DFT results

Formula  Symmetry  Case  Theory  Remark  Result
TaRuS4  Pmn2_1  -  r²SCAN+rVV10  -  mean Bader charge (Ru) 0.69 e; mean Bader charge (Ta) 2.06 e; mean Bader charge (S) -0.69 e
Rb4Mg3H10  Cmce  Mg self-interstitial  r²SCAN with HSE06 band edges  further charges may be stable  transition level above valence band (+2/+1) 3.00 eV; transition level below conduction band (+2/+1) 1.46 eV; transition level above valence band (+1/0) 3.04 eV; transition level below conduction band (+1/0) 1.43 eV
Sr3Cu4  Cmcm  -  DFT (r2SCAN)  -  elastic constant (C44) 17.1 GPa; elastic constant (C55) 27.7 GPa; elastic constant (C66) 18.2 GPa
Eu(NH3)2(BH4)2  Pbcn  -  hybrid DFT (HSE06)  -  calculated band gap 3.4 eV
C10H10Br2CdN2  Pnnm  -  r²SCAN+rVV10  -  gap slope with pressure -101 meV/GPa; calculated gap slope with log volume 1.38 eV; calculated least direct gap slope with log volume -0.19 eV; hydrostatic bulk modulus 13.7 GPa
SrLa2Fe2O7  I4mm  -  r²SCAN+U and HSE06  -  electronic permittivity 4.88; ionic permittivity 67.5; refractive index 2.21; birefringence 0.009; reflectance below the gap 0.142; electronic polarisability 20.9 Å³ per formula unit
ScZr4P5  I4/mmm  -  DFT (r2SCAN)  -  states at the Fermi level 0.41 per eV per atom
Ag2FeScO4  P-3m1  -  r²SCAN+U  -  calculated band gap 1.9 eV
potassium vanadyl phosphate (KVO(PO4))  P2_12_12_1  -  r²SCAN+U  -  shear modulus 21.7 GPa; Young's modulus 55.0 GPa; Poisson ratio 0.27; density 2.85 g/cm³; hydrostatic bulk modulus 39.2 GPa; universal anisotropy index 0.53
Rb2TcClF5  I4mm  -  DFT (r2SCAN)  -  Neel temperature 4.1 K; mean field temperature 5.4 K; Curie Weiss temperature -6.1 K; magnon bandwidth 0.98 meV; fastest magnon speed 0.62 km/s; slowest magnon speed 0.46 km/s
MgNi3Si6  R-3m  -  DFT (r2SCAN)  -  plasma energy (a) 5.6 eV; plasma energy (c) 4.6 eV
indium germanate (In2Ge2O7)  Fd-3m  CB electrons  HSE06 + SOC  -  highest power factor over relaxation time (300 K) 2.0 ×10¹⁰ W/(m K² s); highest power factor over relaxation time (600 K) 5.6 ×10¹⁰ W/(m K² s); highest power factor over relaxation time (900 K) 10 ×10¹⁰ W/(m K² s)
Ag5Sn2Se7  C2  -  r²SCAN+rVV10  -  formation energy -0.2 eV per atom
MgAg6Zn12  R-3m  -  DFT (r2SCAN)  -  formation energy 0.0 eV per atom
NaLi2NpS4  I-4m2  -  DFT (r2SCAN)  -  electron density of states mass 5.8 m_e; effective density of conduction states at 300 K 3.5e+20 per cm³; distance to the next conduction band of its spin 0.02 eV; hole mass 3.4 m_e; hole density of states mass 4.3 m_e; effective density of valence states at 300 K 2.2e+20 per cm³
NaIn3P2Te2  P-4m2  -1% (001) biaxial strain  DFT (r2SCAN)  -  lowest optical phonon at the zone centre (negative if imaginary) 24.23 cm⁻¹
chalcopyrite copper aluminum sulfide  I-42d  Mn substitutional on Cu, at the defect's most favorable μ limit  r²SCAN with HSE06 band edges  -  formation energy with Fermi level at valence band top (charge 0) 1.50 eV; formation energy with Fermi level at valence band top (charge -1) 4.99 eV; formation energy with Fermi level at valence band top (charge -2) 8.05 eV; formation energy with Fermi level at valence band top (charge -3) 11.79 eV
calcium orthovanadate (Ca3V2O8)  C2/m  V 2p core electrons, reference: vanadium, in space group 229  DFT (r2SCAN)  -  binding energy from the valence band top 514.20 eV; binding energy shift 2.10 eV; initial state part of the shift -0.14 eV; screening part of the shift 2.23 eV
Rb2TeBr4I2  C2/m  -  DD-r²SCANH  -  calculated smallest direct gap 3.339 eV
Bi2CoTiO6  Pm  -  r²SCAN+U  -  Neel temperature 6.6 K; mean field temperature 11 K; Curie Weiss temperature -10 K; magnon bandwidth 1.9 meV; fastest magnon speed 1.1 km/s; slowest magnon speed 0.42 km/s
Sc5SiO5  C2/m  -  DFT (r2SCAN)  -  mean Bader charge (Sc) 1.81 e; mean Bader charge (Si) -1.90 e; mean Bader charge (O) -1.43 e
LaMnSe3  Pnma  -  DFT (r2SCAN)  -  elastic constant (C11) 101 GPa; elastic constant (C12) 47.4 GPa; elastic constant (C13) 58.0 GPa; elastic constant (C22) 110 GPa; elastic constant (C23) 47.2 GPa; elastic constant (C33) 118 GPa
zirconium diantimonide (ZrSb2)  P4/nmm  (110) face  DFT (r2SCAN)  -  surface energy 0.6 J/m²
FeV2O6  C2/m  -  r²SCAN+U  -  bulk modulus 55 GPa
Nb3W2V  P4/mmm  -  DFT (r2SCAN)  without LO-TO splitting  highest zone-center phonon 250 cm⁻¹
Sr2TeF2  I4/mmm  S on F's site  r²SCAN with HSE06 band edges  further charges may be stable  transition level above valence band (0/-1) 0.51 eV; transition level below conduction band (0/-1) 2.61 eV
Mg2Pd9Bi  P4/mmm  -  DFT (r2SCAN)  -  mean Bader charge (Mg) 1.62 e; mean Bader charge (Pd) -0.44 e; mean Bader charge (Bi) 0.72 e
Cr(110) on Ta-ended TaN(0001) (ε-TaN structure)  -  -  r²SCAN+rVV10  -  work of separation 5.42 J/m²; work of adhesion (at most twice the metal's surface energy) 5.42 J/m²; contact angle 43.1 degrees; spacing 2.20 Å
La2Pt2O5  P4_2/m  -  DFT (r2SCAN)  -  gap slope with pressure 12.3 meV/GPa; calculated gap slope with log volume -1.82 eV; calculated least direct gap slope with log volume -2.24 eV; hydrostatic bulk modulus 148 GPa
Ta4Nb7  P-1  -  DFT (r2SCAN)  -  mean Bader charge (Ta) -0.14 e; mean Bader charge (Nb) 0.08 e
BiB2O4F  P3_2  Sn substitutional on Bi, at the defect's most favorable μ limit  r²SCAN with HSE06 band edges  -  formation energy with Fermi level at valence band top (charge +1) -1.66 eV; formation energy with Fermi level at valence band top (charge 0) 1.32 eV; formation energy with Fermi level at valence band top (charge -1) 3.96 eV
β-germanium(IV) nitride  P6_3/m  Ga substitutional on Ge  r²SCAN with HSE06 band edges  further charges may be stable  zero phonon line (electron capture at charge 0) 2.69 eV; relaxation energy (electron capture at charge 0) 0.69 eV; mean phonon energy (electron capture at charge 0) 59 meV; lower bound on the Huang Rhys factor (electron capture at charge 0) 11.7; classical barrier to nonradiative capture (electron capture at charge 0) 1.43 eV; emission peak if radiative (electron capture at charge 0) 2.00 eV